Computed values

Sc3Zn11 (Immm) by r²SCAN → unit-cell volume 447.7 Å³, number of formula units Z 2
KNa7(C2O4)4 (P1) by r²SCAN+rVV10 → unit cell volume (32 atoms) 379.2 Å³
Hf3TiMo8 (P-4m2) by r²SCAN → unit-cell volume 212.1 Å³, number of formula units Z 1
Au3CuBi2In2Sn (P3m1) by GGA-PBE → unit-cell volume 227.4 Å³, number of formula units Z 1
Na7LuSeS (R-3m) by r²SCAN → unit cell volume (hexagonal axes, 60 atoms) 1991 Å³
Cd3Pb2STe4 (R3m) by GGA-PBEsol → unit-cell volume (hexagonal axes, Z = 3) 1076 Å³
Ca2MgHgP4 (I-4m2) by MACE-MPA-0 (machine-learned potential) → unit-cell volume 337.3 Å³, number of formula units Z 2
Pd13Pt3 (Amm2) by r²SCAN → volume of the conventional unit cell 480.6 Å³, number of formula units Z 2
Sc2AlInO6 (R3) by GGA-PBE → unit cell volume (hexagonal axes, 30 atoms) 339.1 Å³
NiFeO2(OH)2 (Fdd2) by r²SCAN+U → cell volume (64 atoms) 504.3 Å³, volume per atom 7.880 Å³
kotoite-type Mn3(BO3)2 by r²SCAN → cell volume 227.7 Å³, number of formula units Z 2
Ti3Nb3Rh4Cu4Al2 (Fmm2) by PET-OMAD-S (machine-learned potential) → cell volume 927.2 Å³, number of formula units Z 4